- crystalline Ti<sub>3</sub>Ir gate electrode on amorphous ZrO<sub>2</sub>, with 2 interfacial O atoms per nm²: r²SCAN with HSE06 band edges (remark: a learned potential made the glass; doubtful) Φ<sub>Bp</sub> 4.239 eV
- Ni<sub>3</sub>PtSi<sub>4</sub>Zr<sub>2</sub> [P-4m2, no. 115]: r2SCAN cell volume per atom 14 Å³/atom